Calculated properties

With HSE06 hybrid DFT, we obtain for Cu₃RhAl₄ (space group Im3̄m) a conventional cell volume (16 atoms) of 210.6 Å³.